[r2SCAN+U] NaCo(SO₄)F·2H₂O [No. 11]: quadrupole coupling size (Co) = 103 MHz, highest NQR line (Co) = 21.8 MHz, field gradient Vzz (S) = -1.85 ×10²¹ V/m², field gradient's asymmetry (S) = 0.36, quadrupole coupling size (S) = 3.10 MHz, highest NQR line (S) = 1.58 MHz
[r2SCAN] TiCu₂Si₂ [No. 139]: quadrupole coupling size (Cu) = 3.94 MHz, highest NQR line (Cu) = 1.97 MHz, field gradient Vzz (Si) = -0.08 ×10²¹ V/m², field gradient's asymmetry (Si) = 0.00
[r2SCAN] Na₂Lu(CO₃)(PO₄) [No. 11]: quadrupole coupling size (Lu) = 1521 MHz, highest NQR line (Lu) = 325 MHz, field gradient Vzz (C) = 3.15 ×10²¹ V/m², field gradient's asymmetry (C) = 0.31, field gradient Vzz (P) = -1.09 ×10²¹ V/m², field gradient's asymmetry (P) = 0.80
[r2SCAN] SrSbO₂Te [No. 63]: quadrupole coupling size (Sb) = 367 MHz, highest NQR line (Sb) = 109 MHz, field gradient Vzz (O) = 6.54 ×10²¹ V/m², field gradient's asymmetry (O) = 0.59, quadrupole coupling size (O) = 4.05 MHz, highest NQR line (O) = 1.15 MHz